r2SCAN run on B3PAsSb [P3m1], -0.8% uniaxial strain along [0001] finished: calculated band gap E_g = 0.7 eV
r2SCAN+U run on Fe1 O6 P2 Rb2 [C2/m] finished: formation enthalpy = -2.3 eV per atom
r2SCAN+U+rVV10 run on Cl3 Ti1 [C2/m] finished: EFG V_zz (Ti) = 6.52 ×10²¹ V/m², electric field gradient asymmetry η at the titanium nucleus = 0.01, Ti quadrupolar coupling magnitude = 38.9 MHz, highest nuclear quadrupole resonance frequency of titanium = 8.34 MHz
r2SCAN run on ScMnAu4 [P4/mmm] finished: shear modulus μ = 41 GPa, Young's modulus (Y) = 110 GPa
HSE06+SOC run on Nb1 O5 Ta1 [Cc], hole carriers finished: thermopower S with 1e+18 carriers/cm³ at 900 K = 812 μV K⁻¹, thermopower S with 1e+19 carriers/cm³ at 900 K = 614 μV K⁻¹, thermopower S with 1e+20 carriers/cm³ at 900 K = 417 μV K⁻¹, thermopower S with 1e+21 carriers/cm³ at 900 K = 226 μV K⁻¹
r2SCAN+rVV10 run on C10H6O4 [Fdd2] finished: average net Bader charge per C atom = 0.38 e, average net Bader charge per H atom = 0.14 e, average net Bader charge per O atom = -1.16 e
r2SCAN+U shifted to the HSE06 gap run on K2VF6 [C2/m] finished: static index of refraction (electronic only) = 1.53, ε_inf = 2.35, RI at 589 nm = 1.55, long-wavelength refractive-index anisotropy = 0.026, 589 nm birefringence = 0.028, V_d = 46
r2SCAN run on La2 Mg1 Si2 [P4/mbm] finished: optical absorption per unit volume of a small spherical particle in water between 400 and 700 nm = 13 μm²/μm³, optical absorption per unit volume of a small spherical particle in water between 700 and 1350 nm = 3.6 μm²/μm³